Compound	Symmetry	Method	Result
ZrW2N3	Cmc21	r2SCAN	cell volume (24 atoms) 259.4 Å³
PdPtBi	C2/m	r2SCAN	cell volume (12 atoms) 241.3 Å³; volume per atom 20.11 Å³
Sb2Al3PAs4	Imm2	MACE-MPA-0 (machine-learned potential)	cell volume (20 atoms) 524.0 Å³
YPtP2	I-4m2	PBEsol	cell volume (8 atoms) 145.0 Å³
Ni14RuIr	Amm2	r2SCAN	cell volume 355.2 Å³; number of atoms in the cell 32
pyrochlore-type La2Zr2O7	-	r2SCAN	cell volume 1265 Å³; number of atoms in the cell 88
ScMgRh2	P4/mmm	r2SCAN	cell volume (Z = 1) 62.24 Å³
Rb2ScPu3O12	C2	r2SCAN	cell volume 640.1 Å³; number of atoms in the cell 36
Mg5Ag6Ga	Immm	PET-MAD-S 1.6 (machine-learned potential)	cell volume 423.5 Å³; number of atoms in the cell 24; volume per atom 17.64 Å³
RuPt5Pd4	P4/mmm	PBEsol	cell volume (10 atoms) 146.3 Å³
CaMn2O4	Pbcn	r2SCAN+U	cell volume (Z = 4) 344.7 Å³
WNi3	P4/mmm	MACE-MPA-0 (machine-learned potential)	cell volume 48.82 Å³; number of atoms in the cell 4
RbLaO2	R-3m	CHGNet 0.3.0 (machine-learned potential)	cell volume (hexagonal axes, 12 atoms) 244.1 Å³
Ca2NiZn2	C2/m	r2SCAN	cell volume 433.0 Å³; number of formula units Z 4
Li3AgPb4Te4F4	I-42m	HSE06	cell volume 710.5 Å³; number of formula units Z 2
Ag2GeO3	P212121	r2SCAN+rVV10	cell volume (Z = 4) 337.4 Å³
SrInN	P4/nmm	MACE-MPA-0 (machine-learned potential)	cell volume (6 atoms) 127.8 Å³
Sc4TiPd5	P4/mmm	r2SCAN	cell volume 174.6 Å³; number of formula units Z 1; volume per atom 17.46 Å³
CrBr2Cl	C2/m	r2SCAN+rVV10	cell volume 406.1 Å³; number of atoms in the cell 16
TaMoN	P4/nmm	vdW-DF2	cell volume (6 atoms) 79.79 Å³; volume per atom 13.30 Å³
SrTiIrGa	F-43m	WC	cell volume 282.1 Å³; number of atoms in the cell 16
V5C2	C2/c	r2SCAN	cell volume 296.0 Å³; number of atoms in the cell 28
Fe6SSe5	Pm	rev-vdW-DF2	cell volume (Z = 1) 213.7 Å³
YLuTa2O8	P2	PBE	cell volume 149.6 Å³; number of atoms in the cell 12